Simulation summary

1. H–Ge$_{1}$Si$_{1}$Ge$_{1}$–H slab (ε = +0.5%, n$_{e}$ = 4×10¹² cm⁻²): Quantum ESPRESSO (PBE, charged gate) Stark shift of the gap -22 meV, gate voltage 1.18 V, capacitance-equivalent thickness 2.01 nm